Computed values

| Formula | Space group | Functional | Result |
|---|---|---|---|
| FeTiO$_{3}$ | Cc, no. 9 | r2SCAN+U | second-order elastic constant C$_{11}$ 329 GPa; second-order elastic constant C$_{12}$ 138 GPa; second-order elastic constant C$_{13}$ 128 GPa; second-order elastic constant C$_{22}$ 304 GPa; second-order elastic constant C$_{23}$ 114 GPa; second-order elastic constant C$_{33}$ 248 GPa |
| LaSbO4 | I41/a | SevenNet-0 (machine-learned potential) | E$_{f}$ -2.37 eV per atom |
| C$_{24}$H$_{20}$Br$_{2}$O$_{6}$ | P$\bar{1}$, no. 2 | r2SCAN+rVV10 | hole mass along an axis tilted 22° from [110] 4.7 mₑ; hole mass along an axis tilted 10° from [1$\bar{1}$0] 11 mₑ |
| MgP$_{2}$ | Cmce, no. 64 | r²SCAN | CBM effective mass 0.22 mₑ |